Calculations on Y6Co2Ga (space group Immm) with r2SCAN yield a bulk modulus K of 53 GPa.